Simulation summary

monoclinic Hg2PuF4 (C2/m) by r²SCAN → nearest neighbours (Pu–F) 2.10 Å, nearest neighbours (Hg–Hg) 3.17 Å
monoclinic Fe4RhPd5 (C2/m) by r²SCAN → field gradient Vzz (Rh) -0.92 ×10²¹ V/m², field gradient's asymmetry (Rh) 0.74
trigonal Bi2ZnO6 (P-31m) by r²SCAN → theoretical least direct gap 0.22 eV, theoretical band gap with spin-orbit coupling 0.16 eV; vs measured: Bi2ZnO6 (P42/mnm): optical gap = 1.7 eV (diffuse reflectance), optical gap = 1.53 eV (diffuse reflectance)
orthorhombic Er2NiSn6 (Cmmm) by r²SCAN (remark: metallic, and in good metals electrons carry most of the heat) → bulk over shear modulus 1.58, longitudinal sound speed 3.91 km/s, transverse sound speed 2.29 km/s, mean sound speed 2.54 km/s, Debye temperature 263 K, minimum lattice thermal conductivity 0.57 W/(m K)
trigonal Zn2CuAl3 (P-3m1) by GGA-PBEsol → energy of formation 0.07 eV/atom
orthorhombic CaCuScTe3 (Cmcm) by r2SCAN+rVV10 → electrons per atom (filled shells, Cu 3d) 9.8, band centre from the valence band top (filled shells, Cu 3d) -2.69 eV, electrons per atom (filled shells, Sc 3d) 1.7, band centre from the valence band top (filled shells, Sc 3d) -2.76 eV, electrons per atom (filled shells, Te 5s) 1.8, band centre from the valence band top (filled shells, Te 5s) -11.49 eV
cubic GdCr2Al20 (Fd-3m) by r²SCAN → nearest neighbours (Cr–Al) 2.54 Å, nearest neighbours (Al–Al) 2.69 Å, nearest neighbours (Gd–Al) 3.11 Å
GaN, native N interstitial next to substitutional S on the N site by HSE (remark: the host may rearrange around S_N–N_i(+2)) → transition level above valence band (+2/+1) 0.66 eV, transition level below conduction band (+2/+1) 2.54 eV
orthorhombic Ag2CdGeS2Se2 (Fmm2) by HSEsol → theoretical band gap 1.05 eV
double perovskite Ca2ScSbO6, 300 K by r²SCAN → lattice thermal conductivity 6.9 W/(m K), isotopically pure lattice thermal conductivity 6.9 W/(m K), lattice thermal conductivity in 100 nm grains 4.7 W/(m K), lattice thermal diffusivity 2.6 mm²/s, isochoric heat capacity 2.65 MJ/(m³ K), heat capacity weighted anharmonic linewidth percent of frequency 1.8
Cu5Ge (Cmmm) by r²SCAN → mean Bader basin volume (Cu) 11.5 Å³, mean Bader basin volume (Ge) 14.6 Å³
cubic RhIrZnSn (F-43m) by r²SCAN (remark: elastically unstable) → elastic constant (C11) 184 GPa, elastic constant (C12) 219 GPa, elastic constant (C44) 88.8 GPa
cubic MoCr3 (Fm-3m) by r²SCAN → log moment slope with log volume 2.15, hydrostatic bulk modulus 150 GPa
monoclinic LaBi5O9 (Cm) by r2SCAN+rVV10 → volume 16.5 Å³/atom
LiCuO (I4/mmm) by r²SCAN → lattice thermal conductivity in its best direction at 300 K by the Boltzmann equation in r2SCAN 8.23 W/(m K)
tetragonal ZrPtO4 (I4_1md) by SevenNet-l3i5 (machine-learned potential) → lowest optical phonon at the zone centre (negative if imaginary) 82.74 cm⁻¹
orthorhombic Bi4WO8Te (Pnc2) by r²SCAN → bulk modulus 65 GPa
monoclinic AcIO5 (C2/c) by r²SCAN → electron density of states mass 0.58 m_e, effective density of conduction states at 300 K 1.1e+19 per cm³, distance to the next conduction band 1.76 eV, hole mass 4.8 m_e, hole density of states mass 4.9 m_e, effective density of valence states at 300 K 2.7e+20 per cm³
monoclinic Y2ZnGe2 (C2/m) by r²SCAN → states at the Fermi level 0.33 per eV per atom
orthorhombic ErCoSi2 (Cmcm) by r²SCAN → bulk modulus 137 GPa
CaRuCdH6 (Cm) by rev-vdW-DF2 (remark: doubtful) → mean electron mass 0.76 m_e
trigonal CoAg2Cu (P3m1) by DFT-LDA → density of states within about 0.4 eV of the Fermi level 0.649 states/eV per atom, spin polarisation near the Fermi level -50.98 %, largest spin moment on one atom 1.714 μB
orthorhombic Hf3RuN4 (Cmmm) by r²SCAN → energy of formation -1.29 eV/atom
monoclinic C16H12N2O5Pb (C2/c) by r2SCAN+rVV10 shifted to the HSE06 gap → onset of direct absorption at 1 per μm 3.64 eV, theoretical onset above band gap 0.44 eV, onset of direct absorption at 10 per μm 4.18 eV, direct absorption at 589 nm 0.00 per μm, efficiency of an ideal solar cell 0.5 μm thick by direct absorption 0.8 %